When Cu2ZnSiS4 (Pmn21) is calculated with r²SCAN shifted to the HSE06 gap, the computed absorption onset energy minus bandgap is 0.27 eV, the E_onset (direct absorption, α = 10/μm) is 3.94 eV, the α_dir(589 nm) is 0.00 per μm and the ideal solar conversion efficiency of a 0.5 micron thick PV cell without phonon-assisted absorption is 5.8 %.